rMS-RPBEl run on V7Ru (space group Im-3m) finished: cell volume (Z = 2) = 212.1 Å³
vdW-DF-cx run on ZrVSiGe (space group Pmm2) finished: volume of the unit cell (Z = 1) = 64.96 Å³
PET-OMat-S (machine-learned potential) run on BaNi₂P₄ (space group I4/mmm) finished: cell volume V = 249.8 Å³, number of formula units Z = 2, volume per atom = 17.84 Å³
PBEsol run on HfRu₂TiO₈ (space group Cmm2) finished: cell volume = 260.0 Å³, number of formula units Z = 2
r²SCAN+rVV10 run on Nb₂MoS₄Se₂ (space group P6̄m2) finished: cell volume V (9 atoms) = 184.1 Å³
MACE-MPA-0 (machine-learned potential) run on MgZnO₂ (space group C2/m) finished: volume of the unit cell = 237.8 Å³, number of formula units Z = 6
PBE run on Cs₄PtGe₄ (space group I4̄) finished: unit cell volume = 789.5 Å³, number of atoms in the cell = 18
MACE-MPA-0 (machine-learned potential) run on HfSiC₂ (space group R3m) finished: unit cell volume (hexagonal axes) = 161.4 Å³, number of atoms in the cell = 12